DFT results

| crystal | method | work of separation [J/m²] | shortest distance across [Å] | contact potential [eV] |
|---|---|---|---|---|
| LiZn(100) (Fd-3m) covered by LuS(100) (Fm-3m) | r2SCAN+rVV10 | 1.07 | 2.45 | -1.03 |